According to TPSS, HfSiC$_2$ [P3m1] has a unit cell volume of 52.70 Å³ and a number of formula units Z of 1. At the SevenNet-l3i5 (machine-learned potential) level, Ru$_5$Cu$_3$ [Im$\bar{3}$m] shows a unit cell volume of 213.5 Å³, a number of atoms in the cell of 16 and a volume per atom of 13.34 Å³. At the r2SCAN level, LiSi6N4 [P1] shows a unit cell volume (44 atoms) of 568.0 Å³ and a volume per atom of 12.91 Å³. According to PBE, WMoSb$_2$ [P$\bar{6}$m2] has a unit cell volume of 80.11 Å³ and a number of formula units Z of 1. According to AM05, θ-Al$_2$O$_3$ [C2/m] has a unit cell volume (20 atoms) of 189.7 Å³. At the LDA level, MgYAu$_2$Zn$_2$ [P$\bar{3}$m1] shows a unit cell volume (Z = 1) of 107.4 Å³ and a volume per atom of 17.89 Å³. According to r2SCAN, Hf$_4$Rh$_3$Cu [I4/mmm] has a unit cell volume of 274.4 Å³ and a number of formula units Z of 2. At the r2SCAN level, MoPt2 [Immm] shows a unit cell volume (Z = 2) of 90.66 Å³.